orthorhombic Fe₅Pt₆Ge (Immm) | r2SCAN+SOC | magnetic polarization J (spin only) 1.23 T